Calculations on neutral interstitial potassium (Kᵢ) in ordered Rb₀.₈K₀.₂F in Immm (30-atom supercell) with DFT-r2SCAN yield a largest shift of a host atom of 1.399 Å. With DFT-r2SCAN, we obtain for a neutral C interstitial in Ti2In in P63/mmc (36-atom cell) (remark: doubtful: the cell, or its vacuum, may be too small for this result) a largest shift of a host atom of 1.307 Å. With DFT-HSE06, we obtain for a neutral hydrogen interstitial defect (Hᵢ) in RuMn₂C₆N₆ in P3̄1m (30-atom supercell) a largest shift of a host atom of 0.480 Å.